{"formula": "BaAg6Zn6", "sg": "Immm", "xc": "r2SCAN", "average Bader volume of Ba [Å³]": 24.2, "average Bader volume of Ag [Å³]": 19.4, "average Bader volume of Zn [Å³]": 15.4}
{"formula": "Zr5Au3S", "sg": "P63/mcm", "xc": "r2SCAN", "average Bader volume of Zr [Å³]": 15.0, "average Bader volume of Au [Å³]": 27.5, "average Bader volume of S [Å³]": 18.4}
{"formula": "Ba2ThF8", "sg": "I4/mmm", "xc": "r2SCAN", "average Bader volume of Ba [Å³]": 24.9, "average Bader volume of Th [Å³]": 17.3, "average Bader volume of F [Å³]": 16.4}
{"formula": "Sc3Zn2", "sg": "P4/mmm, tetragonal", "xc": "r2SCAN", "average Bader volume of Sc [Å³]": 15.4, "average Bader volume of Zn [Å³]": 25.6}
{"formula": "C18H19NO", "sg": "P-1", "xc": "r2SCAN+rVV10", "average Bader volume of C [Å³]": 10.2, "average Bader volume of H [Å³]": 6.8, "average Bader volume of O [Å³]": 15.8, "average Bader volume of N [Å³]": 13.0}
{"formula": "Eu3TcO6", "sg": "R-3", "xc": "r2SCAN", "average Bader volume of Eu [Å³]": 16.8, "average Bader volume of Tc [Å³]": 10.9, "average Bader volume of O [Å³]": 14.7}
{"formula": "CaSc2Mg", "sg": "P4mm, tetragonal", "xc": "r2SCAN", "average Bader volume of Ca [Å³]": 18.6, "average Bader volume of Sc [Å³]": 27.4, "average Bader volume of Mg [Å³]": 33.8}
{"formula": "GaBi", "sg": "Fm-3m, cubic", "xc": "r2SCAN+rVV10", "average Bader volume of Ga [Å³]": 20.3, "average Bader volume of Bi [Å³]": 31.0}
{"formula": "La5Pd5Au2", "sg": "C2/m, monoclinic", "xc": "r2SCAN", "average Bader volume of La [Å³]": 22.7, "average Bader volume of Pd [Å³]": 26.1, "average Bader volume of Au [Å³]": 26.1}
{"formula": "RbPb2F7", "sg": "Cmmm", "xc": "r2SCAN", "average Bader volume of Rb [Å³]": 28.1, "average Bader volume of Pb [Å³]": 16.0, "average Bader volume of F [Å³]": 16.6}
{"formula": "Sc3Mg2Cu3", "sg": "Immm, orthorhombic", "xc": "r2SCAN", "average Bader volume of Sc [Å³]": 12.5, "average Bader volume of Mg [Å³]": 15.6, "average Bader volume of Cu [Å³]": 25.7}
{"formula": "Ba2Pd6ZnSn", "sg": "C2/m", "xc": "r2SCAN", "average Bader volume of Ba [Å³]": 26.9, "average Bader volume of Pd [Å³]": 22.6, "average Bader volume of Zn [Å³]": 15.9, "average Bader volume of Sn [Å³]": 22.5}
{"formula": "Sc2Cr4Zn3C3", "sg": "C2/c, monoclinic", "xc": "r2SCAN", "average Bader volume of Sc [Å³]": 10.5, "average Bader volume of Cr [Å³]": 10.4, "average Bader volume of Zn [Å³]": 17.9, "average Bader volume of C [Å³]": 11.2}
{"formula": "Ag2ZnAl", "sg": "Pmm2, orthorhombic", "xc": "r2SCAN", "average Bader volume of Ag [Å³]": 19.1, "average Bader volume of Zn [Å³]": 14.6, "average Bader volume of Al [Å³]": 11.4}
{"formula": "inverse perovskite Dy3InN", "xc": "r2SCAN", "average Bader volume of Dy [Å³]": 18.5, "average Bader volume of In [Å³]": 40.0, "average Bader volume of N [Å³]": 14.5}
{"formula": "Y7InS5", "sg": "Cmcm, orthorhombic", "xc": "r2SCAN", "average Bader volume of Y [Å³]": 17.2, "average Bader volume of In [Å³]": 43.6, "average Bader volume of S [Å³]": 27.2}